Calculated properties

[PET-OMAD-S (machine-learned potential)] Pb3Zn5S6Te2 (P3m1): cell volume = 418.4 Å³, number of atoms in the cell = 16, volume per atom = 26.15 Å³